* Mg2TeSe (space group Cm), (11-3) surface, ending in Mg2TeSe over Mg2TeSe: r2SCAN+rVV10 average surface energy 0.53 J m⁻², mean tensile surface stress τ (in-plane average) 0.1 N/m
* Y2PdCu2 (space group C2/m): DFT-r2SCAN unscreened Drude plasma frequency ħω_p 3.65 eV, lowest unscreened intraband plasma energy over electric-field directions 3.18 eV, lowest plasmon excitation energy 12.36 eV, plasmonic figure of merit −ε′/ε″ at 633 nm 0.53, percentage of solar radiation absorbed by an opaque slab 38 %, daylight transmittance of a 10 nm film 35 %
* AlSc2Y (space group P4/mmm): DFT-r2SCAN density of states at the Fermi level 0.75 per eV per atom
* ML MoS2 covered by a-Si3N4: DFT-r2SCAN (remark: a learned potential made the glass; this method failed its lab check) density of the dielectric 2.773 g/cc, electronic contribution to the insulator's dielectric constant 3.871
* Ca2Al2O5 (space group Ima2), at 300 K: DFT-r2SCAN third- to second-order force ratio F_3/F_2 in percent at classical thermal displacements 14, % of heat-carrying phonon scattering from 4ph processes 10, coherences' conductivity κ_C as a percentage of total lattice thermal conductivity 16
* In4SeS5 (space group Pmmn): HSE06 + spin-orbit coupling intrinsic conductivity normalised by the relaxation time τ at 900 K 0.0029 ×10¹⁸ per Ω m s
* NiV2 (space group Fmmm), -1% (010) biaxial strain: PET-OMat-S (machine-learned potential) lowest zone-centre optic mode frequency (negative when imaginary) 128.6 1/cm
* Pd6CrNb (space group P4/mmm): DFT-r2SCAN plasma frequency ω_p 3.01 eV, RMS Fermi velocity 3.69 ×10⁵ m/s, electrical resistivity times electron MFP 21.7 ×10⁻¹⁶ Ω m², lowest plasma frequency ω_p 2.14 eV, maximum plasma frequency 3.36 eV, figure of merit ρλ along the optimal transport axis 16.7 ×10⁻¹⁶ Ω m²
* alpha-Al2O3, Cu at an interstitial site neighboring a Zn-on-Al substitution: DFT-HSE06 (remark: Zn_Al–Cu_i(+2) can rearrange into a lower defect; Zn_Al–Cu_i can rearrange into a lower defect) trap level E_t − E_v (2+/+) 1.19 eV, trap depth E_c − E_t (2+/+) 6.92 eV
* NpBiSrO6 (space group P-31c): r2SCAN shifted to the HSE06 gap long-wavelength refractive index 2.15, ε_inf 4.63, n(589 nm) 2.25, long-wavelength birefringence 0.268, birefringence value (Δn) at λ = 589 nm 0.318, Abbe number 15
* PtNiTe10 (space group C2/m): HISS calculated VBM–CBM gap 0.0 eV
* Pd2LaSrP2 (space group P-3m1): DFT-r2SCAN calculated VBM–CBM gap 0.0 eV
* Hf9V4S (space group P63/mmc): DFT-r2SCAN Hf 5d electron count per atom (filled states) 3.1, occupied Hf 5d band center relative to the Fermi level -1.54 eV, V 3d electron count per atom (filled states) 3.9, occupied V 3d band center relative to the Fermi level -1.03 eV, S 3p electron count per atom (filled states) 4.5, occupied S 3p band center relative to the Fermi level -6.15 eV
* CaNi4P2 (space group R-3m): DFT-r2SCAN average Bader volume of Ca 13.2 Å3, average Bader volume of Ni 11.7 Å3, average Bader volume of P 17.6 Å3
* In3P2As (space group C222): r2SCAN+SOC CBM effective mass 0.05 m_e
* Al(001) contact on As-terminated GaAs(001) with Ga replaced by Mg at the interface, 1.56 x 10^14 cm^-2: DFT-r2SCAN (remark: the Fermi level reaches a band edge; an idealized interface; this method failed its lab check on Si and Ge) electron barrier change due to interface doping, Φ_Bn(doped) − Φ_Bn(clean) 0.47 eV
* AlGa6AsSb6 (space group Imm2), Sn-on-Sb substitution (site 3 of 3), sublattice concentration 1/12: DFT-r2SCAN substitution energy 0.9 eV
* AuS2Br (space group C2221): rev-vdW-DF2 calculated VBM–CBM gap 0.9 eV
* Rb5ICl4 (space group C2/m): r2SCAN+rVV10 distance to the convex hull 18 meV atom⁻¹, cohesive energy (E_coh) 3.24 eV/atom, mass density 3.08 g/cc, formation energy with SOC -2.147 eV/atom
* Ga3Ag3SiSe8 (space group P-4): r2SCAN+rVV10 energy spacing of the two uppermost valence bands 0.11 eV
* wurtzite ZnO, O vacancy neighboring a S-on-O substitution: DFT-HSE06 trap level E_t − E_v (2+/0) 1.64 eV, trap depth E_c − E_t (2+/0) 0.89 eV
* Ga9Co3Sm2 (space group Cmcm): DFT-r2SCAN average Bader charge of Sm 1.40 e, average Bader charge of Co -0.53 e, average Bader charge of Ga -0.13 e
* InPtF6 (space group C2/m): r2SCAN+rVV10 distance to the convex hull 133 meV atom⁻¹, cohesive energy (E_coh) 3.75 eV/atom, mass density 6.34 g/cc, formation energy with SOC -1.999 eV/atom
* CoSi3P3 (space group P21): DFT-r2SCAN hole mass along the b-axis 1.2 m_e, m_h* (7° from a) 1.2 m_e, effective hole mass along a direction tilted 7° from the normal to the a–b plane 2.1 m_e